compound	symmetry	theory	resistivity times mean free path along worst axis [×10⁻¹⁶ Ω m²]	spin polarisation of current [%]
Rh8Sc	I4/mmm	r²SCAN	10.5	8